r2SCAN+D3(BJ)-ATM run on LuAlO3 [Imma] finished: lowest optical phonon at the zone centre (negative if imaginary) = 89.07 cm⁻¹, mean electronic relative permittivity = 3.902, long-wavelength refractive index (mean over directions) = 1.975 [measured: LuAlO3 (Pnma): refractive index = 1.94 (single crystal, at 365 nm, Ce-activated)]